Simulation summary

formula & space group & method & result \\
\hline
hexagonal Sn$_2$Hf$_6$Si & No. 189 & DFT-r2SCAN & shortest Hf–Si bond length 2.65 Å; shortest Hf–Sn bond length 2.92 Å \\
4H-MnBaO$_3$ & - & r²SCAN+U & shortest Mn–O bond length 1.90 Å; shortest Ba–O bond length 2.82 Å \\
tetragonal InZnMg$_2$ & No. 139 & DFT-r2SCAN & shortest Mg–In bond length 3.04 Å; shortest Mg–Zn bond length 3.04 Å \\
trigonal In$_2$Pd$_3$Zr & No. 164 & DFT-r2SCAN & shortest Pd–In bond length 2.78 Å; shortest Zr–Pd bond length 2.83 Å \\